As2Cu2HgSr in P-3m1 by PBEsol -> unit cell volume 115.7 Å³, number of formula units Z 1
Ce2O28W9 in I4/mmm by r²SCAN -> cell volume V (78 atoms) 1046 Å³
half-Heusler AsNiV by SevenNet-l3i5 (machine-learned potential) -> cell volume V 179.7 Å³, number of atoms in the cell 12
Cu2O2Pb in C2/c by PET-OMat-S (machine-learned potential) -> cell volume 310.3 Å³, number of formula units Z 4
Li3SbO4 (lithium orthoantimonate) in P2/c by r²SCAN -> volume of the unit cell 150.7 Å³, number of formula units Z 2, volume per atom 9.420 Å³
K2MoO6Zr in P4/mmm by r²SCAN -> volume of the unit cell (Z = 1) 132.9 Å³
Li6NI3 in P-3m1 by HSE06 -> unit cell volume (Z = 1) 196.8 Å³
B2Mo5Si (T2) by r²SCAN -> cell volume 402.3 Å³, number of formula units Z 4
defect chalcopyrite cadmium indium selenide in I-4 by PBEsol -> unit cell volume 394.9 Å³, number of atoms in the cell 14, volume per atom 28.20 Å³
MnW3 in Fm-3m by OFR2 -> unit-cell volume 236.0 Å³, number of formula units Z 4
Al3NdNi in Pm-3m by PBE -> volume of the unit cell 272.9 Å³, number of atoms in the cell 15
Au2MgSe4Si in I-42m by HSE06 -> unit cell volume 395.5 Å³, number of formula units Z 2